First-principles data

crystal, space group, functional, remark, magnetic moment per formula unit [μB]
LaOsSi, P4/nmm, r²SCAN+rVV10, -, 0.00
In2VO5, "Pna21, No. 33", r²SCAN+U, the magnetic order is undecided, 1.00
Co3Ni8, "C2/m, No. 12", DFT (r2SCAN), -, 11.42
low clinoferrosilite (ferrous metasilicate), -, r²SCAN+U, -, 0.00
FrSbPo2, "R-3m, No. 166", r²SCAN+rVV10, -, 0.00
Sr4Nb3VO12, "Im-3m, No. 229", r²SCAN+U, -, 0.00
Li12Ba6Fe6InAl5As16P2, Pmm2, DFT (r2SCAN), -, 0.00
corundum (aluminium oxide), -, DFT (r2SCAN), -, 0.00
C14H20MnN2S10, "P-1, No. 2", PBEsol+SOC, another spin order may be lower, 5.00
Ag2Cu2O3, I41/amd, hybrid DFT (HSE06), doubtful; other calculations of this phase find no net moment, 2.00
OsRuFe2P4, Pm, DFT (r2SCAN), -, 0.31
MnPdGe2, "Pmn21, No. 31", DFT (r2SCAN), -, 2.93
La4Ga3Ge, "Pmm2, No. 25", DFT (r2SCAN), the magnetic order is undecided, 1.41
Ba2IrNiO6, "Fm-3m, No. 225", PBEsol+SOC, other calculations of this phase find no net moment, 4.45
LiCu2VO4, "Pc, No. 7", DFT (r2SCAN), -, 0.00
Rb9Mn2Te4Cl5, "I4/mmm, No. 139", r²SCAN+rVV10, -, 0.00
Ru2MnAl, "Fm-3m, No. 225", DFT (r2SCAN), -, 0.00
BeSb2, "C2221, No. 20", DFT (r2SCAN), -, 0.00
Li3La3Sb4, I-43d, r²SCAN+rVV10, -, 0.00
Zn2V3MnO8, "R-3m, No. 166", DFT (r2SCAN), another spin order may be lower, 10.00
InTe (indium monotelluride), "Fm-3m, No. 225", r²SCAN+rVV10, -, 0.00
V5B4S4, Pm, DFT-PBE, -, 0.00
kawazulite (Bi2Te2Se), -, r²SCAN+rVV10, -, 0.00
WRu2Os, "Ama2, No. 40", DFT (r2SCAN), -, 0.00
TaCo, "Pm-3m, No. 221", rev-vdW-DF2+SOC, not the ground state, 1.67
YAl3N4, "P63mc, No. 186", DFT (r2SCAN), -, 0.00
MoAl3, "Immm, No. 71", DFT (r2SCAN), -, 0.00
LaRuP, "P4/nmm, No. 129", DFT (r2SCAN), -, 0.00
CdRhF6, R-3, DFT (r2SCAN), -, 1.00
Ra3Mo2O9, R-3c, r²SCAN+U, -, 0.00
NaGdO2, R-3m, DFT (r2SCAN), -, 0.00
Na2CeMnSe4, "P2/m, No. 10", DFT (r2SCAN), -, 0.00